Computed values

BiNaSeTe (R3m) by PBE → volume of the conventional unit cell (hexagonal axes, 12 atoms) 366.6 Å³